## a-Ge₀.₄₈Se₀.₀₅S₀.₄₇
r2SCAN+rVV10 results
remark: a learned potential made the glass; this method failed its lab check; its conductivities tend to be low
Allen-Feldman thermal conductivity (100 K): 0.201 W/(m K)
Allen-Feldman thermal conductivity (150 K): 0.224 W/(m K)
Allen-Feldman thermal conductivity (200 K): 0.236 W/(m K)
Allen-Feldman thermal conductivity (250 K): 0.242 W/(m K)
Allen-Feldman thermal conductivity (400 K): 0.250 W/(m K)
Allen-Feldman thermal conductivity (500 K): 0.252 W/(m K)

## Rb₂MnBr₆ (space group Fm3̄m, no. 225)
r2SCAN+U+rVV10 results
net moment: 0.0 μB per atom

## Hf5CoZn4 (space group P4/mmm)
r2SCAN with spin–orbit coupling results
orbital moments (spins along c, Co): 0.078 μB
orbital moments (spins along a, Co): 0.072 μB

## Ba₂Cu₇(AsO₄)₆ (space group P1̄, no. 2)
r2SCAN+U results
magnetisation: 0.023 T

## Co2FeAl (space group Fm-3m)
EAM (force field) results
remark: without LO-TO splitting
top optical phonon: 340 cm⁻¹

## TlYbS₂ (space group R3̄m, no. 166)
HSE06 hybrid DFT results
density of states within about 0.4 eV of the Fermi level: 0.440 states/eV per atom

## NaZnSb (space group P4/nmm, no. 129)
r2SCAN meta-GGA results
interband onset: 1.64 eV
sunlight absorbed by an opaque piece: 62 %
daylight through a 10 nm film: 30 %
width of hyperbolic range: 0.06 eV
mean interband ε2 from 800 to 2500 nm: 0.46

## orthorhombic NiGe(001)/cubic Al(100)
r2SCAN+rVV10 results
work of separation: 2.21 J/m²
shortest distance across: 2.42 Å
contact potential: 0.20 eV

## MnSnF₆ (space group Fm3̄m, no. 225)
r2SCAN+U results
gap slope with pressure: -60.4 meV/GPa
calculated gap slope with log volume: 4.72 eV
calculated least direct gap slope with log volume: 4.71 eV
log moment slope with log volume: 0.04
hydrostatic bulk modulus: 78.0 GPa

## Ni₃Rh₂ (space group I4/mmm, no. 139)
r2SCAN meta-GGA results
states at the Fermi level per eV per atom of its element (Ni 3d): 0.82
states at the Fermi level per eV per atom of its element (Rh 4d): 0.85

## SrO₂ (space group Cmcm, no. 63)
HSE06 hybrid DFT results
calculated smallest direct gap: 4.781 eV

## CaGa2S4 (space group Fddd), S on Ga's site, site 32h at 0.12 0.26 0.75
HSE06 hybrid DFT results
remark: further charges may be stable
transition level above valence band (+2/+1): 0.52 eV
transition level below conduction band (+2/+1): 3.43 eV
transition level above valence band (+1/0): 1.44 eV
transition level below conduction band (+1/0): 2.51 eV
transition level above valence band (0/-1): 1.78 eV
transition level below conduction band (0/-1): 2.17 eV

## Mg2V2O7 (space group P-1), Mo on V's site, site 2i at 0.46 0.15 0.36
HSE06 hybrid DFT results
remark: further charges may be stable
emission width at 300 K (hole capture at charge 0): 0.73 eV

## SrMg₂TeO₆ (space group R3̄, no. 148), at 7.5 GPa
DFT (PBEsol) results
static permittivity: 11

## Ba₃AlO₄F (space group Pnma, no. 62)
r2SCAN meta-GGA results
highest polar longitudinal frequency: 807 cm-1

## Sr₁₀Mg₅W₃Mo₂O₃₀ (space group I4/m, no. 87)
r2SCAN meta-GGA results
mean electron mass: 1.60 electron masses

## Hf2IrGe (space group P21/m)
r2SCAN meta-GGA results
resistivity times mean free path along worst axis: 17.6 ×10⁻¹⁶ Ω m²

## Mg31ZnO32 (space group Pm-3m), at 600 K
r2SCAN meta-GGA results
median free path (heat carriers): 65 nm
median speed (heat carriers): 6.2 km/s
median lifetime (heat carriers): 11 ps

## SrY₂PdO₅ (space group P4/mbm, no. 127)
r2SCAN meta-GGA results
bulk over shear modulus: 2.78
longitudinal sound speed: 5.85 km/s
transverse sound speed: 2.89 km/s
mean sound speed: 3.24 km/s
Debye temperature: 406 K
minimum lattice thermal conductivity: 1.1 W/(m K)

## ZrSiO₄ (space group I4₁/amd, no. 141), nearest-neighbor N_O–Y_Zr pair
HSE06 hybrid DFT results
remark: N_O–Y_Zr(+4) may not be converged; the host may rearrange around N_O–Y_Zr(+4)
metastable transition level above valence band (+4/+3): 1.53 eV
metastable transition level below conduction band (+4/+3): 4.92 eV

## BaCaSi (space group P4/nmm), electrons
HSE06 with spin–orbit coupling results
Seebeck coefficient at 600 K (doping 1e+18 per cm³): -356 μV/K
Seebeck coefficient at 600 K (doping 1e+19 per cm³): -236 μV/K
Seebeck coefficient at 600 K (doping 1e+20 per cm³): -93 μV/K

## wolframite NiWO₄, under biaxial strain of -2% in the (010) plane
r2SCAN meta-GGA results
longest distance from O to its first shell of neighbours: 2.118 Å
strain normal to the (010) plane: 1.949 %

## Zn4MnSe5 (space group Cm)
r2SCAN meta-GGA results
mean Bader basin volume (Zn): 14.7 Å³
mean Bader basin volume (Mn): 15.2 Å³
mean Bader basin volume (Se): 31.6 Å³

## Li₃ScU₂S₆ (space group C2/m, no. 12)
HSE06 hybrid DFT results
calculated least direct gap: 0.42 eV